First-principles data

r²SCAN with HSE06 band edges gives nitrogen on the oxygen site (N_O) in orthorhombic SrZn2O3 (Immm, #71) (4j site at (0.5, 0, 0.2)) a transition level (+3/+1) below E_c of 2.69 eV, a donor level (+1/0) above E_v of 0.65 eV, a donor level (+1/0) below E_c of 2.33 eV, an acceptor level (0/−1) above E_v of 1.26 eV and an acceptor level (0/−1) below E_c of 1.72 eV.

r²SCAN with HSE06 band edges gives Fe on Mg's site in Mg4Sb2O9 (P-3c1) (site 4d at 1/3 2/3 0.31) a triple donor level (+3/+2) below E_c of 4.23 eV, a double donor level (+2/+1) below E_c of 4.00 eV, a donor level (+1/0) above E_v of 3.42 eV and a donor level (+1/0) below E_c of 1.40 eV.

r²SCAN with HSE06 band edges gives cobalt on the tin site (Co_Sn) in tetragonal MgSnN2 (I-42d, #122) a double donor level (+2/+1) below E_c of 1.87 eV, a donor level (+1/0) above E_v of 1.19 eV, a donor level (+1/0) below E_c of 0.98 eV and an acceptor level (0/−1) above E_v of 1.83 eV.

r²SCAN+rVV10 with HSE06 band edges gives lithium on the tin site (Li_Sn) in orthorhombic SnO (Pmn2_1, #31) (remark: further charges may be stable) a transition level (+1/−1) below E_c of 1.99 eV.

r²SCAN with HSE06 band edges gives chlorine on the oxygen site (Cl_O) in rhombohedral KTlO2 (R-3m, #166) (remark: further charges may be stable) a donor level (+1/0) below E_c of 0.03 eV.

HSE06 gives nickel on the tungsten site (Ni_W) in hexagonal ordered W0.5Mo0.5Se2 (P-6m2, #187) (remark: further charges may be stable) a donor level (+1/0) below E_c of 1.21 eV, an acceptor level (0/−1) above E_v of 0.73 eV and an acceptor level (0/−1) below E_c of 0.69 eV.